Simulation summary

[r²SCAN] Ti2VPd (P4/mmm): net magnetization = 0.00 μB per atom